r2SCAN+rVV10 predicts that LiPbCl3 (R3c) has a total (electronic + ionic) dielectric constant of 16.5.

DFT-r2SCAN gives LiCa4C6N3 (R3m) a calculated density of 2.56 g/cm³ and a cohesive energy per atom of 5.60 eV/atom.

PET-OMAD-S (machine-learned potential) predicts that zinc-blende AlP (F-43m) has a bulk modulus K of 83 GPa. In the lab, it shows a bulk modulus of 95 GPa.

r2SCAN+rVV10 predicts that PtTe2I (P2/m) has a cell volume per atom of 30.1 Å³ per atom.

DFT-r2SCAN predicts that Ni2Zn2B (C2/m) has a net magnetic moment μ of 0.00 μB per atom.

DFT-HSE06 predicts that Ti3N3IBr2 (Pmmn) has a computed smallest direct gap of 1.38 eV.

r2SCAN+rVV10 predicts that SrTl2 (P63/mmc) has a calculated density of 8.97 g/cm³, a decomposition energy (negative if stable) of -46 meV atom⁻¹, a cohesive energy per atom of 2.67 eV/atom and a D(EF) of 0.17 per eV per atom.

r2SCAN+rVV10 gives Ag2PdCl6 (Fm-3m) a calculated density of 4.48 g/cm³, a decomposition energy (negative if stable) of 163 meV atom⁻¹ and a cohesive energy per atom of 2.58 eV/atom.